Computed values

| crystal | space group | method | result |
|---|---|---|---|
| KScTeSe | R3m | r²SCAN+rVV10 | quadrupole coupling size (Sc) 0.418 MHz; highest NQR line (Sc) 0.090 MHz; field gradient Vzz (Te) -0.162 ×10²¹ V/m²; field gradient's asymmetry (Te) 0.00; field gradient Vzz (Se) -1.79 ×10²¹ V/m²; field gradient's asymmetry (Se) 0.00 |
| LaScRh2Ga2 | P-3m1 | DFT (r2SCAN) | quadrupole coupling size (Sc) 22.9 MHz; highest NQR line (Sc) 4.91 MHz; field gradient Vzz (Rh) 1.30 ×10²¹ V/m²; field gradient's asymmetry (Rh) 0.00; field gradient Vzz (Ga) 2.02 ×10²¹ V/m²; field gradient's asymmetry (Ga) 0.00 |